DFT results

Y4Ni6TlInGe8 [I-42m, no. 121] was studied in DFT (PBEsol), where its volume of the conventional unit cell (40 atoms) equals 676.7 Å³. ScIn3S6 [P21/m, no. 11] was studied in r2SCAN meta-GGA, where its volume of the conventional unit cell equals 419.8 Å³ and its number of formula units Z equals 2. Within r2SCAN+U, HgNiO2 [R-3m] is found to have a volume of the conventional unit cell (hexagonal axes) of 155.3 Å³ and a number of formula units Z of 3. AuInF4 [Cmmm, no. 65] was studied in MACE-MPA-0+D3(BJ) (machine-learned potential), where its volume of the conventional unit cell (12 atoms) equals 212.0 Å³ and its volume per atom equals 17.67 Å³. Within DFT (PBE), Pb2SSe [R-3m] is found to have a volume of the conventional unit cell (hexagonal axes, 12 atoms) of 341.1 Å³. ZrMn2Si2 [I4/mmm, no. 139] was studied in r2SCAN meta-GGA, where its volume of the conventional unit cell (10 atoms) equals 144.8 Å³. Within MACE-MPA-0 (machine-learned potential), TiCoPt2Al2 [Pm, no. 6] is found to have a volume of the conventional unit cell of 85.51 Å³, a number of atoms in the cell of 6 and a volume per atom of 14.25 Å³. Within DFT (PBEsol), Sc5Zr3N8 [R-3m] is found to have a volume of the conventional unit cell (hexagonal axes) of 545.8 Å³ and a number of formula units Z of 3.